First-principles data

Ag2MgGeTe4 in R-3m, no. 166, (11-26)-oriented surface | r2SCAN+rVV10 | work function Φ: 5.11 eV
Zr2Fe2Ni5 in C2/m, no. 12, (20-1)-oriented surface | r²SCAN | work function Φ: 3.97 eV
MgAu6Zn5 in Immm, (001) surface, 6.6 Å film | HISS | work function Φ: 4.71 eV
V5Ge3 in P63/mcm, no. 193, (10-10)-oriented surface | r²SCAN | work function Φ: 4.82 eV
antiperovskite Sc3SnC, (110)-oriented surface, terminated by 2 Sc over ScSnC | r²SCAN | work function Φ: 3.06 eV
ScPtGaAl, thin film exposing the (110) face, ≈12-Å-thick layer, indices in the ordered crystal's lattice basis | HSE12s | work function Φ: 3.38 eV
half-Heusler TiRhSb in F-43m, (100) surface, ending in Rh over TiSb | r²SCAN | work function Φ: 3.84 eV
ScAuGe in P63mc, (0001) surface, ending in half a plane of Sc over Ge | r²SCAN | work function Φ: 3.01 eV